{"compound": "MnTiSnO₆", "space_group": "P4₂nm", "method": "DFT-HSE06", "computed VBM–CBM gap [eV]": 2.52}
{"compound": "Ag₃AuZn₂O₈", "space_group": "P1̄", "system": "on the lattice of Ag3AuCd2O8", "method": "evGW0@r2SCAN", "computed VBM–CBM gap [eV]": 2.09}